DFT results

| Formula | Symmetry | System | Theory | Result |
|---|---|---|---|---|
| Al4NAs2Sb | I-4 | - | SevenNet-l3i5+D3(BJ) (machine-learned potential) | lowest zone-centre optic mode frequency (negative when imaginary) 96.38 1/cm |
| trigonal IrZn2Sb | P-3m1, trigonal | - | r2SCAN+rVV10 | atomic volume 17.6 A^3/atom |
| HfRuIrZn | F-43m | - | r2SCAN | ħω_p 5.02 eV; r.m.s. Fermi speed 4.64 ×10⁵ m/s; electrical resistivity times electron MFP 9.75 ×10⁻¹⁶ Ω m² |
| triclinic BaAu6Ga2Ge2 | P-1, triclinic | - | r2SCAN | EFG tensor eigenvalue V_zz for Ba 9.20 ×10²¹ V/m²; electric field gradient asymmetry η at the barium nucleus 0.49; Ba quadrupolar coupling constant C_Q (absolute value) 52.5 MHz; highest ν_NQR(Ba) 27.3 MHz; EFG tensor eigenvalue V_zz for Ga -3.65 ×10²¹ V/m²; electric field gradient asymmetry η at the gallium nucleus 0.69 |
| MgInAl | P4/nmm | (100) surface, 7.7 Å film | HSE12s | work function Φ 3.80 eV |
| trigonal SrMg2Sb2 | P-3m1, trigonal | Pr_{Sr}, growth conditions most conducive to defect formation | r2SCAN+rVV10 with HSE06 band edges | defect formation energy with E_F halfway between the VBM and CBM -0.19 eV |
| KGdTe2O8 | Cmcm | - | r2SCAN | net magnetization 0.58 μ_B/atom |
| orthorhombic Ag3O2(SeO4) | Cmc21, orthorhombic | - | r2SCAN | net magnetization 0.00 μ_B/atom |